Calculated properties

* SnMg2GeP4 in I-4: PBEsol directionally averaged long-wavelength refractive index 3.102